{"formula": "AuTeCl8", "sg": "#2", "xc": "r²SCAN+rVV10", "mean Bader basin volume V_Bader of Au [Å³]": 20.3, "mean Bader basin volume V_Bader of Te [Å³]": 18.7, "mean Bader basin volume V_Bader of Cl [Å³]": 29.8}